Computed values

ZrTaV2Ge2 (space group #99) was studied in DFT-r2SCAN, where its c-axis resistivity scaling figure of merit (ρ0λ) equals 37.02 10⁻¹⁶ Ω m².